Computed values

compound, theory, remark, electron barrier from the first layer into the second [eV]
"Sr0.5Pb0.5HfO3–SrZrO3 heterointerface, coherently strained to (001)-oriented SrZrO3", a dielectric-dependent hybrid with spin–orbit coupling, this method failed a lab check: barrier for electrons, 0.431